First-principles data

Q: What does PET-OMat-S (machine-learned potential) give for orthorhombic Cu2ZnSiS4 (Pmn21)?
A: The volume of the conventional unit cell (Z = 2) is 293.5 Å³.

Q: What does SevenNet-l3i5 (machine-learned potential) give for monoclinic potassium ruthenium iridium oxide (K4RuIrO6) (C2)?
A: The volume of the conventional unit cell is 352.2 Å³ and the number of formula units Z is 2.

Q: What does mBEEF give for triclinic LaSeO3F (P-1)?
A: The volume of the conventional unit cell (12 atoms) is 235.2 Å³ and the volume per atom is 19.60 Å³.

Task: estimate the PBEsol result for HfZrGe2O8 (I-4).
Answer: volume of the conventional unit cell 248.2 Å³ and number of atoms in the cell 24

Q: What does PBE give for orthorhombic Ga4AsSb3 (Amm2)?
A: The volume of the conventional unit cell is 455.4 Å³, the number of formula units Z is 2 and the volume per atom is 28.46 Å³.

Q: What does SOGGA give for triclinic YCuTe2O8 (P-1)?
A: The volume of the conventional unit cell is 145.0 Å³ and the number of atoms in the cell is 12.

Task: estimate the r2SCAN+D4 result for P (Im-3m).
Answer: volume of the conventional unit cell (2 atoms) 28.08 Å³

Task: estimate the PET-OMAD-S (machine-learned potential) result for tetragonal intermetallic ScHfAuZn (P4mm).
Answer: volume of the conventional unit cell 72.80 Å³ and number of atoms in the cell 4

Q: What does r2SCAN+rVV10 give for rhombohedral beryllium zirconium bromide (BeZr6Br12) (R-3)?
A: The volume of the conventional unit cell (hexagonal axes, Z = 3) is 1524 Å³.

Task: estimate the PBE+U result for Lu3Sb3V2O14 (C2).
Answer: volume of the conventional unit cell 542.5 Å³ and number of atoms in the cell 44

Q: What does PBE give for NaBiTe2 (P3m1)?
A: The volume of the conventional unit cell (Z = 1) is 168.0 Å³ and the volume per atom is 41.99 Å³.

Q: What does r2SCAN-L give for monoclinic yttrium scandium aluminum nitride (Y6ScAlN8) (P2/m)?
A: The volume of the conventional unit cell is 214.6 Å³, the number of atoms in the cell is 16 and the volume per atom is 13.41 Å³.

Q: What does PET-OMat-S (machine-learned potential) give for orthorhombic hafnium zirconium selenide (HfZr3Se8) (Cmmm) (remark: doubtful: it relaxed to a cell whose proportions differ from the given one's by over 8%)?
A: The volume of the conventional unit cell is 571.5 Å³ and the number of formula units Z is 2.

Task: estimate the LDA result for rhombohedral HgTlAsSe (R3m).
Answer: volume of the conventional unit cell (hexagonal axes, 12 atoms) 350.2 Å³ and volume per atom 29.18 Å³

Task: estimate the r2SCAN result for hexagonal intermetallic BaRh2Sn (P63/mmc).
Answer: volume of the conventional unit cell (Z = 2) 202.5 Å³

Q: What does r2SCAN give for tetragonal BeCN2 (I-4m2)?
A: The volume of the conventional unit cell is 75.60 Å³ and the number of formula units Z is 2.